Computed values

According to r2SCAN meta-GGA, CmRhIr in Imma has a states at the Fermi level per eV per atom of its element (Cm 6d) of 0.27, a states at the Fermi level per eV per atom of its element (Cm 5f) of 0.048, a states at the Fermi level per eV per atom of its element (Rh 4d) of 0.42 and a states at the Fermi level per eV per atom of its element (Ir 5d) of 0.62.
According to HSE06 hybrid DFT, Nb2CuO6 in C2/m (remark: not the ground state) has a calculated band gap of 3.4 eV. In the lab, Nb2CuO6 (phase not stated) shows a band gap of 1.9 eV.
At the r2SCAN meta-GGA level, In2YLa in Fm-3m shows a plasma frequency of 3.65 eV, a rms Fermi velocity of 5.60 ×10⁵ m/s and a resistivity times mean free path of 23.7 ×10⁻¹⁶ Ω m².
At the r²SCAN + spin-orbit coupling level, conduction electrons in SnCdAg2Se2S2 in Fmm2 (remark: The undoped crystal's own electrons and holes change the coefficient by 10 μV/K or more up to 10¹⁸ per cm³ at 600 K and up to 10¹⁹ at 900 K, and the second set's often at heavier doping and lower temperature too. Those values hang on the gap, and on giving electrons and holes the same relaxation time. r2SCAN usually makes a gap too narrow. HSE06 gives these bands a gap of 0.91 eV) shows a highest power factor over relaxation time (300 K) of 1.1 ×10¹⁰ W/(m K² s), a highest power factor over relaxation time (600 K) of 3.1 ×10¹⁰ W/(m K² s) and a highest power factor over relaxation time (900 K) of 5.8 ×10¹⁰ W/(m K² s).
At the r²SCAN+rVV10 level, amorphous Sb60Se40 (remark: a learned potential made the glass; this method failed its lab check; its conductivities tend to be low) shows a Allen-Feldman thermal conductivity (600 K) of 0.183 W/(m K).
At the mBJ level, Si2C3 in C2/m shows a calculated smallest direct gap of 2.356 eV.
According to HSE06 hybrid DFT, SnTe2 in R-3m has a density of states within about 0.2 eV of the Fermi level of 0.280 states/eV per atom.
At the r2SCAN meta-GGA level, Cu2NiY in R3m shows an interband ε2 (3 eV) of 9.3 and an interband ε2 (5 eV) of 5.4.
At the r2SCAN meta-GGA level, Zr4CoRh in I422 shows a net moment of 0.0 μB per atom.
At the r2SCAN meta-GGA level, half-Heusler TiRhSb in F-43m (remark: without LO-TO splitting) shows a top optical phonon of 230 cm⁻¹.
According to r2SCAN meta-GGA, Sc4RuCu3 in P4/mmm has a permittivity at 633 nm (ε1) of -0.77 and a permittivity at 633 nm (ε2) of 11.
At the r2SCAN meta-GGA level, ScSi in Cmcm shows a colour CIELAB (L*) of 72, a colour CIELAB (a*) of -2, a colour CIELAB (b*) of -1 and a colour CIELAB (C*) of 2.
According to r2SCAN meta-GGA, Pd2NiSc3 in P4/mmm has a plasma energy of 6.3 eV, a root mean square Fermi speed of 0.65 ×10⁶ m/s, a coupling weighted logarithmic mean phonon energy of 12 meV, a coupling weighted root mean square phonon energy of 15 meV, a lambda times mean square phonon energy of 82 meV² and a phonon energy below which half of lambda lies of 10 meV.
According to HSE06 hybrid DFT, N on the O site (N_O) in scheelite-type HfGeO4 (remark: further charges may be stable) has an emission width at 300 K (electron capture at charge 0) of 0.75 eV.
According to r²SCAN + spin-orbit coupling, Ni7VAs2 in I4/mmm has an orbital moments (spins along c, V) of -0.002 μB.
At the r²SCAN with HSE06 band edges level, Mg on the Na site (Mg_Na) in Ca3Na2Si6O16 in P-1 (Wyckoff position 2i (0.1, 0.37, 0.02)) (remark: further charges may be stable) shows a transition level above valence band (+1/-1) of 5.60 eV and a transition level below conduction band (+1/-1) of 0.48 eV.